Computed values

When orthorhombic CdCu2SiS4 [Pmn2_1, orthorhombic] is calculated with GGA-PBEsol, the volume of the conventional unit cell is 298.5 Å³ and the number of atoms in the cell is 16. When cubic Sr4In6O12S [I-43m, cubic] is calculated with GGA-PBEsol, the unit cell volume is 1019 Å³ and the number of formula units Z is 2. We ran MACE-MPA-0 (machine-learned potential) on orthorhombic SnGeCSiO8 [Imm2, orthorhombic] and found that its cell volume is 307.6 Å³, its number of formula units Z is 2 and its volume per atom is 12.82 Å³. When trigonal Zn3In2S6 [P3m1, trigonal] is calculated with PBE+D3(BJ), the volume of the unit cell is 234.6 Å³, the number of atoms in the cell is 11 and the volume per atom is 21.33 Å³. We ran HSEsol on tetragonal Y6Cu4AgAu [I4/mmm, tetragonal] and found that its unit cell volume (Z = 2) is 512.3 Å³. We ran revTPSS on rock-salt GeSe [Fm-3m] and found that its cell volume V is 168.0 Å³, its number of atoms in the cell is 8 and its volume per atom is 21.00 Å³. We ran MACE-MPA-0 (machine-learned potential) on rhombohedral In2B3AsBi4 [R3m, rhombohedral] and found that its unit cell volume (hexagonal axes) is 740.4 Å³, its number of formula units Z is 3 and its volume per atom is 24.68 Å³. When rhombohedral ordered In0.5Ga0.5S [R3m, rhombohedral] is calculated with r2SCAN+D3(BJ), the unit-cell volume (hexagonal axes, 12 atoms) is 286.0 Å³. We ran r²SCAN on LiNdSn [P63mc] and found that its cell volume V is 606.0 Å³ and its number of formula units Z is 8. When hexagonal ordered W0.5Mo0.5STe [P-6m2, hexagonal] is calculated with r2SCAN+rVV10, the conventional cell volume (6 atoms) is 129.2 Å³ and the volume per atom is 21.53 Å³. When Ba2BiInS5 [Cmc21] is calculated with GAM, the cell volume is 1052 Å³ and the number of formula units Z is 4. When BaSb2O6 [P-31m] is calculated with GGA-PBEsol, the cell volume V is 141.7 Å³ and the number of formula units Z is 1. When CsNaLiLaI6 [R3] is calculated with r²SCAN, the unit cell volume (hexagonal axes, Z = 3) is 1310 Å³. When Al3InP4 [P-43m] is calculated with PET-OMat-S (machine-learned potential), the unit-cell volume is 176.9 Å³, the number of formula units Z is 1 and the volume per atom is 22.11 Å³. We ran HISS on tetragonal ordered CaSn0.5Si0.5As2 [I-4, tetragonal] and found that its unit cell volume (16 atoms) is 429.1 Å³. When tetragonal tungsten oxytetrabromide [I4, tetragonal] is calculated with LDA (remark: doubtful), the unit cell volume is 282.7 Å³ and the number of formula units Z is 2. When VW [Cmmm] is calculated with PET-OMAD-S (machine-learned potential), the cell volume V is 57.55 Å³, the number of atoms in the cell is 4 and the volume per atom is 14.39 Å³. When monoclinic Bi6Se2S4Te3 [Cm, monoclinic] is calculated with MACE-MPA-0+D3(BJ) (machine-learned potential), the conventional cell volume is 869.4 Å³ and the number of atoms in the cell is 30. When trigonal WMoSi4C6 [P3m1, trigonal] is calculated with r²SCAN, the unit cell volume is 134.3 Å³ and the number of formula units Z is 1. We ran GGA-PBE on NaCsSe [P4/nmm] and found that its cell volume V is 244.3 Å³ and its number of formula units Z is 2. When monoclinic HgCd2S3 [Cc, monoclinic] is calculated with HSE, the unit cell volume is 615.4 Å³ and the number of atoms in the cell is 24. We ran HSE06+D3(BJ) on TaZrS3Te [P3m1] and found that its unit cell volume is 127.4 Å³ and its number of formula units Z is 1. When tetragonal thallium(I) borohydride [P4_2/nmc, tetragonal] is calculated with r²SCAN, the unit-cell volume (12 atoms) is 155.5 Å³ and the volume per atom is 12.96 Å³. When cubic Al4SbAs3 [P-43m, cubic] is calculated with r2SCAN+rVV10, the cell volume V is 194.1 Å³ and the number of formula units Z is 1.